{"compound": "ordered Ba0.5Sr0.5Ga", "space_group": "Amm2, no. 38", "method": "a calculation of the electrons' pair interaction (RPA screening on LDA's bands)", "Fermi-surface-averaged screened Coulomb interaction μ": 0.55}